Computed values

Calculations on HfTaAs (space group #62) with G₀W₀@r2SCAN yield a G0W0 quasiparticle lifetime of electrons 2 eV above the Fermi level of 10.7 fs, an electron inelastic mean free path λ at 2 eV in the G0W0 approximation of 4.2 nm, an electron inelastic mean free path λ at 5 eV in the G0W0 approximation of 0.6 nm, a quasihole lifetime at 2 eV from one-shot GW of 11.2 fs and an inelastic mean free path (IMFP) of 2 eV holes from G₀W₀ of 2.2 nm.
Calculations on tungsten mononitride (space group #221) with G₀W₀@r2SCAN yield a G0W0 quasiparticle lifetime of electrons 2 eV above the Fermi level of 12.0 fs, an electron inelastic mean free path λ at 2 eV in the G0W0 approximation of 6.0 nm, an electron inelastic mean free path λ at 5 eV in the G0W0 approximation of 1.2 nm, a quasihole lifetime at 2 eV from one-shot GW of 15.3 fs and an inelastic mean free path (IMFP) of 2 eV holes from G₀W₀ of 6.0 nm.
With G₀W₀@r2SCAN, we obtain for Zr₂Co₂Pb (space group #127) (start: r²SCAN) a G0W0 quasiparticle lifetime of electrons 2 eV above the Fermi level of 7.3 fs, an electron inelastic mean free path λ at 2 eV in the G0W0 approximation of 1.46 nm, a quasihole lifetime at 2 eV from one-shot GW of 6.9 fs, an inelastic mean free path (IMFP) of 2 eV holes from G₀W₀ of 0.8 nm and an electron inelastic mean free path λ at 5 eV in the G0W0 approximation of 0.7 nm.
Calculations on MgHf₃S₆ (space group #12) (start: r²SCAN) with G₀W₀@r2SCAN yield a G0W0 quasiparticle lifetime of electrons 2 eV above the Fermi level of 2.5 fs, an electron inelastic mean free path λ at 2 eV in the G0W0 approximation of 0.7 nm and an electron inelastic mean free path λ at 5 eV in the G0W0 approximation of 0.7 nm.
With G₀W₀@r2SCAN, we obtain for Sn₂AsTe (space group #166) a G0W0 quasiparticle lifetime of electrons 2 eV above the Fermi level of 15.2 fs, an electron inelastic mean free path λ at 2 eV in the G0W0 approximation of 18.5 nm, an electron inelastic mean free path λ at 5 eV in the G0W0 approximation of 2.4 nm, a quasihole lifetime at 2 eV from one-shot GW of 7.4 fs and an inelastic mean free path (IMFP) of 2 eV holes from G₀W₀ of 6.6 nm.
Calculations on Ta₅AlGe₂ (space group #140) (start: r²SCAN) with G₀W₀@r2SCAN yield a G0W0 quasiparticle lifetime of electrons 2 eV above the Fermi level of 12.3 fs, an electron inelastic mean free path λ at 2 eV in the G0W0 approximation of 3.6 nm, a quasihole lifetime at 2 eV from one-shot GW of 12.0 fs, an inelastic mean free path (IMFP) of 2 eV holes from G₀W₀ of 1.9 nm and an electron inelastic mean free path λ at 5 eV in the G0W0 approximation of 0.6 nm.
With G₀W₀@r2SCAN, we obtain for TaBeB (space group P-6m2) a G0W0 quasiparticle lifetime of electrons 2 eV above the Fermi level of 25.4 fs, an electron inelastic mean free path λ at 2 eV in the G0W0 approximation of 21.2 nm and an electron inelastic mean free path λ at 5 eV in the G0W0 approximation of 2.7 nm.
Calculations on TaAu₃ (space group #123) with G₀W₀@r2SCAN yield a G0W0 quasiparticle lifetime of electrons 2 eV above the Fermi level of 6.2 fs, an electron inelastic mean free path λ at 2 eV in the G0W0 approximation of 3.7 nm, an electron inelastic mean free path λ at 5 eV in the G0W0 approximation of 1.4 nm, a quasihole lifetime at 2 eV from one-shot GW of 8.1 fs and an inelastic mean free path (IMFP) of 2 eV holes from G₀W₀ of 4.5 nm.
Calculations on YZr₃N₄ (space group #221) with G₀W₀@r2SCAN yield a G0W0 quasiparticle lifetime of electrons 2 eV above the Fermi level of 5.5 fs, an electron inelastic mean free path λ at 2 eV in the G0W0 approximation of 3.4 nm, an electron inelastic mean free path λ at 5 eV in the G0W0 approximation of 1.14 nm, a quasihole lifetime at 2 eV from one-shot GW of 6.3 fs and an inelastic mean free path (IMFP) of 2 eV holes from G₀W₀ of 5.0 nm.
Calculations on Y2Si3 (space group Imm2) with G₀W₀@r2SCAN yield a G0W0 quasiparticle lifetime of electrons 2 eV above the Fermi level of 7.5 fs, an electron inelastic mean free path λ at 2 eV in the G0W0 approximation of 4.1 nm, an electron inelastic mean free path λ at 5 eV in the G0W0 approximation of 0.78 nm, a quasihole lifetime at 2 eV from one-shot GW of 6.0 fs and an inelastic mean free path (IMFP) of 2 eV holes from G₀W₀ of 2.4 nm.
Calculations on La₃Se₄ (space group #220) with G₀W₀@r2SCAN yield a G0W0 quasiparticle lifetime of electrons 2 eV above the Fermi level of 0.8 fs, an electron inelastic mean free path λ at 2 eV in the G0W0 approximation of 0.1 nm and an electron inelastic mean free path λ at 5 eV in the G0W0 approximation of 0.2 nm.
Calculations on Li₃Ag (space group #59) with G₀W₀@r2SCAN yield a G0W0 quasiparticle lifetime of electrons 2 eV above the Fermi level of 3.5 fs, an electron inelastic mean free path λ at 2 eV in the G0W0 approximation of 3.0 nm, an electron inelastic mean free path λ at 5 eV in the G0W0 approximation of 0.9 nm, a quasihole lifetime at 2 eV from one-shot GW of 2.8 fs and an inelastic mean free path (IMFP) of 2 eV holes from G₀W₀ of 1.4 nm.
With G₀W₀@r2SCAN, we obtain for Cd₃In₄Al (space group #139) (start: r²SCAN) a G0W0 quasiparticle lifetime of electrons 2 eV above the Fermi level of 13.6 fs, an electron inelastic mean free path λ at 2 eV in the G0W0 approximation of 18.3 nm, a quasihole lifetime at 2 eV from one-shot GW of 10.4 fs, an inelastic mean free path (IMFP) of 2 eV holes from G₀W₀ of 14.5 nm and an electron inelastic mean free path λ at 5 eV in the G0W0 approximation of 3.5 nm.